Simulation summary

| compound | space group | case | functional | remark | result |
|---|---|---|---|---|---|
| Cs2Sr2(CO3)3 | I213, No. 199 | (310)-oriented surface | r²SCAN+rVV10 | may be polar | surface energy σ 0.66 J/m2 |
| Ca2Os2Ge2C | C2/m, No. 12 | - | DFT (r2SCAN) | - | volume per atom 18.2 A^3/atom |